Computed values

SrZnC2O6 in P-4n2; r2SCAN; magnetic moment: 0.00 μB per formula unit
Ba2NaO in Cmme; r2SCAN+rVV10; magnetic moment: 0.00 μB per formula unit
TaMnO4 in P-1; r2SCAN+U; magnetic moment: 0.00 μB per formula unit
WSi2O7 in P21; r2SCAN+rVV10; magnetic moment: 0.00 μB per formula unit
LiIn3AlP3TeS in Imm2; r2SCAN+rVV10; magnetic moment: 0.00 μB per formula unit
CsLiMoO4 in F-43m; r2SCAN0; magnetic moment: 0.00 μB per formula unit
Ag4RbCs3 in Im-3m; r2SCAN+rVV10; magnetic moment: 0.00 μB per formula unit
Sn2HfMg2Se8 in P43; r2SCAN+rVV10; magnetic moment: 0.00 μB per formula unit
SnScCuSe3 in Ama2; r2SCAN; magnetic moment: 0.00 μB per formula unit
Ba3VF10 in Cmcm; r2SCAN (remark: another spin order may be lower); magnetic moment: 0.99 μB per formula unit
U2CeLi3Se6 in C2/m; r2SCAN; magnetic moment: 0.00 μB per formula unit
MnCd2Cs3Br9 in P-3m1; r2SCAN+U+rVV10; magnetic moment: 0.00 μB per formula unit
Pd7Fe2 in P-31m; PBEsol; magnetic moment: 8.61 μB per formula unit
AcGe in Cmcm; r2SCAN; magnetic moment: 0.5 μB per formula unit
Pt2BaSi2 in I4/mmm; r2SCAN; magnetic moment: 0.00 μB per formula unit
Pd2PtFe2Mn in C2/m; PBEsol (remark: another spin order may be lower); magnetic moment: 10.48 μB per formula unit
Pt2Fe in I4/mmm; rVV10; magnetic moment: 3.52 μB per formula unit
Rb3As7 in R3m; r2SCAN+rVV10; magnetic moment: 0.00 μB per formula unit
Mn2AsP in P-6m2; r2SCAN; magnetic moment: 0.00 μB per formula unit
Fe2Sr2O5 in Ima2; PBE; magnetic moment: 0.00 μB per formula unit
GaAuSe2 in Cc; rev-vdW-DF2; magnetic moment: 0.00 μB per formula unit
Os3Mn3SiAs2 in P-62m; r2SCAN; magnetic moment: 13.18 μB per formula unit
HfAuNaO3 in Pmma; r2SCAN; magnetic moment: 0.00 μB per formula unit
IrCuTe2 in P3m1; r2SCAN+D4; magnetic moment: 0.00 μB per formula unit